Simulation summary

r2SCAN predicts that GaYO2S (P4mm) has a unit cell volume (5 atoms) of 77.31 Å³ and a volume per atom of 15.46 Å³.
r2SCAN gives CaCeCu2Ge2 (P-3m1) a unit cell volume of 121.1 Å³, a number of atoms in the cell of 6 and a volume per atom of 20.18 Å³.
r2SCAN predicts that KC6Sb3 (P-3m1) has a volume of the conventional unit cell of 373.0 Å³, a number of formula units Z of 2 and a volume per atom of 18.65 Å³.
HSE06 predicts that cesium dichloroiodide (CsICl2) (R-3m) has a cell volume V (hexagonal axes) of 455.5 Å³ and a number of formula units Z of 3.
PBEsol gives spinel zirconium(IV) nitride a cell volume of 749.5 Å³ and a number of formula units Z of 8.
LDA predicts that V3Ta2TiC3 (P3m1) has a cell volume V of 105.4 Å³ and a number of formula units Z of 1.
PBEsol predicts that CdSr2O3 (Immm) has a unit cell volume of 184.6 Å³, a number of atoms in the cell of 12 and a volume per atom of 15.38 Å³.
PBEsol predicts that PdVS2 (P-6m2) has a conventional cell volume (4 atoms) of 60.77 Å³.
r2SCAN+rVV10 gives Mn4Tl4KCs7Br8Cl16 (C2) a conventional cell volume (80 atoms) of 2500 Å³.
r2SCAN gives wurtzite magnesium sulfide a cell volume (4 atoms) of 90.31 Å³ and a volume per atom of 22.58 Å³.
r2SCAN predicts that SmRh3Ge2 (Imma) has a unit cell volume (Z = 4) of 405.8 Å³.
PET-MAD-S 1.6 (machine-learned potential) predicts that Ta2N (I41/amd) has a cell volume (Z = 4) of 160.3 Å³.
PBEsol gives alpha-PbSnF4 (P4/nmm) a unit cell volume (Z = 2) of 192.7 Å³ and a volume per atom of 16.06 Å³.
r2SCAN+U predicts that manganese chromite (MnCr2O4) (Fd-3m) has a volume of the conventional unit cell of 603.7 Å³, a number of atoms in the cell of 56 and a volume per atom of 10.78 Å³.
PET-OMat-S (machine-learned potential) gives CrCs2S2 (Ibam) a unit cell volume (Z = 4) of 671.7 Å³.
PBE predicts that iron diantimonide (FeSb2) (Pnnm) has a unit-cell volume (Z = 2) of 120.5 Å³.
HISS gives SrBaNa2As2 (P-4m2) a unit-cell volume (6 atoms) of 197.9 Å³.
r2SCAN0 predicts that silicon (Si) (Ia-3) has a cell volume (16 atoms) of 288.7 Å³.
HSE06 gives SrHOBr (P63mc) a cell volume (8 atoms) of 162.9 Å³.
LDA gives lithium hydroxide (LiOH) (P4/nmm) a unit cell volume (Z = 2) of 49.03 Å³.
r2SCAN+rVV10 gives Sr (Im-3m) a cell volume of 108.9 Å³, a number of atoms in the cell of 2 and a volume per atom of 54.46 Å³.
r2SCAN+rVV10 gives PbHfS3 (Pnma) a unit-cell volume (20 atoms) of 455.6 Å³.
LDA predicts that MgSi (Cmcm) has a unit cell volume (8 atoms) of 143.9 Å³.
LDA predicts that NiHfGe (Pnma) has a cell volume of 173.9 Å³ and a number of formula units Z of 4.
SevenNet-l3i5 (machine-learned potential) predicts that Cu7Rh3 (Cm) has a unit cell volume (20 atoms) of 256.6 Å³.
PET-OMAD-S (machine-learned potential) predicts that Ga5N3S3 (Pmm2) has a cell volume V of 163.4 Å³ and a number of formula units Z of 1.
r2SCAN gives PdLi2Sb (F-43m) a unit-cell volume of 257.4 Å³, a number of atoms in the cell of 16 and a volume per atom of 16.09 Å³.
r2SCAN predicts that BaAgInSn2 (I-4m2) has a unit cell volume (10 atoms) of 291.0 Å³.
PBE+U gives NaSbMn2O6 (P4mm) a unit-cell volume (Z = 1) of 118.3 Å³.
PBE gives ordered Sc0.75In0.25N (Cmmm) a conventional cell volume (16 atoms) of 190.2 Å³ and a volume per atom of 11.89 Å³.
TM gives TlUF6 (R-3) a unit-cell volume (hexagonal axes, Z = 3) of 384.5 Å³.
LDA predicts that gallium antimonide-I has a conventional cell volume (8 atoms) of 224.8 Å³.